DFT-r2SCAN run on CaPtGeSi (Cmcm) finished: cell volume V (16 atoms) = 309.8 Å³, volume per atom = 19.36 Å³
DFT-PBEsol run on WV₃P₄ (P3̄m1) finished: cell volume V (8 atoms) = 106.0 Å³
TM run on PtB₂ (Pmmn) finished: cell volume V (6 atoms) = 58.24 Å³
DFT-PBEsol run on antifluorite Mg₂Ge (Fm3̄m) finished: cell volume V = 257.8 Å³, number of formula units Z = 4, volume per atom = 21.48 Å³
MACE-MPA-0 (machine-learned potential) run on Ti₂CSi (R3̄m) finished: cell volume V (hexagonal axes, 12 atoms) = 157.0 Å³
PBEsol+D3 run on Na₂HgSiS₃Se (Cm) finished: cell volume V (Z = 2) = 355.6 Å³
WC run on cubic BAs (F4̄3m) finished: cell volume V = 109.4 Å³, number of formula units Z = 4, volume per atom = 13.67 Å³
DFT-r2SCAN run on GaB (Im3̄) finished: cell volume V (48 atoms) = 683.0 Å³, volume per atom = 14.23 Å³